Computed values

Ti$_2$FePt$_9$ [#123]; DFT (r2SCAN); D(E$_F$) with spin-orbit interaction 0.40 per eV per atom; cohesive energy with SOC 5.73 eV atom⁻¹
LuIrH$_3$ [#63]; DFT (r2SCAN); D(E$_F$) with spin-orbit interaction 0.08 per eV per atom; cohesive energy with SOC 4.21 eV atom⁻¹
Ba$_4$Pt$_2$In$_3$ [#12]; DFT (r2SCAN); D(E$_F$) with spin-orbit interaction 0.51 per eV per atom
W$_2$NiP$_3$ [#12]; DFT (r2SCAN); D(E$_F$) with spin-orbit interaction 0.37 per eV per atom; cohesive energy with SOC 5.40 eV atom⁻¹
Nb$_4$AgSnC$_2$ [#187]; DFT (r2SCAN); D(E$_F$) with spin-orbit interaction 0.54 per eV per atom
Sr$_4$LaTe$_5$ [#139]; r2SCAN+rVV10; D(E$_F$) with spin-orbit interaction 0.21 per eV per atom
Ba$_2$MgAu$_7$ [#115]; DFT (r2SCAN); D(E$_F$) with spin-orbit interaction 0.44 per eV per atom
SrPuNi$_2$P$_2$ [#164]; DFT (r2SCAN); D(E$_F$) with spin-orbit interaction 0.97 per eV per atom
Pt$_2$Zn$_2$Ga [#164]; DFT (r2SCAN); D(E$_F$) with spin-orbit interaction 0.41 per eV per atom
Sc$_3$Zr$_3$MnBi$_2$ [#189]; DFT (r2SCAN); D(E$_F$) with spin-orbit interaction 0.95 per eV per atom
Pd$_5$GaSb [#123]; DFT (r2SCAN); D(E$_F$) with spin-orbit interaction 0.15 per eV per atom
Sc$_2$Ta$_4$Zn$_3$C$_3$ [#15]; DFT (r2SCAN); D(E$_F$) with spin-orbit interaction 0.40 per eV per atom; cohesive energy with SOC 6.03 eV atom⁻¹
MnZrSnSe3 [Cmcm]; r2SCAN+rVV10; D(E$_F$) with spin-orbit interaction 0.22 per eV per atom
YAu$_2$ZnGa$_2$ [#164]; DFT (r2SCAN); D(E$_F$) with spin-orbit interaction 0.42 per eV per atom
Ta$_2$NbB$_2$ [#127]; DFT (r2SCAN); D(E$_F$) with spin-orbit interaction 0.25 per eV per atom; cohesive energy with SOC 7.48 eV atom⁻¹
Hf$_6$VSb$_2$ [#189]; DFT (r2SCAN); D(E$_F$) with spin-orbit interaction 0.63 per eV per atom
PdAu$_{15}$ [#187]; DFT (r2SCAN); D(E$_F$) with spin-orbit interaction 0.33 per eV per atom
MnPd$_3$Au$_6$ [#2]; DFT (r2SCAN); D(E$_F$) with spin-orbit interaction 0.31 per eV per atom
SrCa$_3$Au$_2$ [#26]; DFT (r2SCAN); D(E$_F$) with spin-orbit interaction 0.71 per eV per atom
ThPt$_2$B$_2$C [#139]; DFT (r2SCAN); D(E$_F$) with spin-orbit interaction 0.39 per eV per atom
Hf$_5$Sb$_9$ [#85]; DFT (r2SCAN); D(E$_F$) with spin-orbit interaction 0.34 per eV per atom
BaAg$_6$Sn$_6$ [#71]; DFT (r2SCAN); D(E$_F$) with spin-orbit interaction 0.32 per eV per atom
Ti$_4$InBiN$_2$ [#187]; DFT (r2SCAN); D(E$_F$) with spin-orbit interaction 0.63 per eV per atom
BaMg$_4$Au [#51]; DFT (r2SCAN); D(E$_F$) with spin-orbit interaction 0.63 per eV per atom